Q: What does r²SCAN give for TiPo3O8 (space group Ia-3) (gap: HSE06, wavelength: 589, thickness: 500)?
A: The calculated Kane energy of the transition across the least direct gap is 1.17 eV.